Simulation summary

1. Sc₂AlIn₃Te₈ (space group C2/m): PET-MAD-S 1.6 (machine-learned potential) unit-cell volume 916.6 Å³, number of formula units Z 2